{"compound": "Ca5In", "space_group": "P4/mmm", "method": "r2SCAN", "λ at the reflectance dip [nm]": 400, "dip reflectance [%]": 39}
{"compound": "CmClF2", "space_group": "Cmcm", "method": "r2SCAN", "Cm–F nearest-neighbor distance [Å]": 2.39, "Cm–Cl nearest-neighbor distance [Å]": 2.85}
{"compound": "Ni2LaCa", "space_group": "R3m", "method": "r²SCAN+rVV10", "out-of-plane distance between a layer's outermost nuclei [Å]": 3.58, "single-layer strain on separation from the parent crystal [%]": 0.8, "bulk layer spacing d [Å]": 7.28, "shortest interlayer contact [Å]": 4.26}
{"compound": "Pd2IrTe6(10-10) surface", "space_group": "P-31m", "system": "18.5 Å film", "method": "vdW-DF2", "remark": "doubtful: it includes the strain energy of another functional's geometry", "γ_surf [J m-2]": 0.6}